Q: What does DFT (PBEsol) give for platinum diarsenide (PtAs₂) in Pa-3?
A: The volume of the conventional unit cell (12 atoms) is 213.9 Å³.